DFT results

r²SCAN+rVV10 predicts that AlBi3Te6 (Cmc21) has a field gradient Vzz (Al) of -1.21 ×10²¹ V/m², a field gradient's asymmetry (Al) of 0.08, a quadrupole coupling size (Al) of 4.28 MHz and a highest NQR line (Al) of 1.28 MHz.
r²SCAN+rVV10 predicts that AlBa4As4 (P42/nmc) has a field gradient Vzz (Ba) of -4.60 ×10²¹ V/m², a field gradient's asymmetry (Ba) of 0.97, a quadrupole coupling size (Ba) of 26.2 MHz, a highest NQR line (Ba) of 15.0 MHz, a field gradient Vzz (Al) of 0.33 ×10²¹ V/m² and a field gradient's asymmetry (Al) of 0.00.
r²SCAN+U gives Ra2CuP2O8 (C2/m) a field gradient Vzz (P) of -1.81 ×10²¹ V/m² and a field gradient's asymmetry (P) of 0.83.
r²SCAN+rVV10 gives C12H17NO4 (P-1) a field gradient Vzz (N) of -3.44 ×10²¹ V/m², a field gradient's asymmetry (N) of 0.82, a quadrupole coupling size (N) of 1.70 MHz and a highest NQR line (N) of 1.62 MHz.
r²SCAN+U+rVV10 gives MnSrCl4 (I41/amd) a field gradient Vzz (Sr) of 2.09 ×10²¹ V/m², a field gradient's asymmetry (Sr) of 0.00, a quadrupole coupling size (Sr) of 15.4 MHz, a highest NQR line (Sr) of 2.57 MHz, a field gradient Vzz (Mn) of -3.17 ×10²¹ V/m² and a field gradient's asymmetry (Mn) of 0.00.
r2SCAN predicts that GaCo3Sm3 (Cmcm) has a field gradient Vzz (Ga) of 5.68 ×10²¹ V/m², a field gradient's asymmetry (Ga) of 0.89, a quadrupole coupling size (Ga) of 23.5 MHz and a highest NQR line (Ga) of 13.2 MHz.
r2SCAN gives InAg2Ba3 (Cmmm) a field gradient Vzz (Ag) of -0.97 ×10²¹ V/m², a field gradient's asymmetry (Ag) of 0.14, a field gradient Vzz (In) of -7.54 ×10²¹ V/m², a field gradient's asymmetry (In) of 0.94, a quadrupole coupling size (In) of 141 MHz and a highest NQR line (In) of 21.7 MHz.
r²SCAN+rVV10 predicts that GaNaTe2 (I4/mcm) has a field gradient Vzz (Na) of 0.28 ×10²¹ V/m², a field gradient's asymmetry (Na) of 0.01, a quadrupole coupling size (Na) of 0.703 MHz, a highest NQR line (Na) of 0.352 MHz, a field gradient Vzz (Ga) of -0.85 ×10²¹ V/m² and a field gradient's asymmetry (Ga) of 0.00.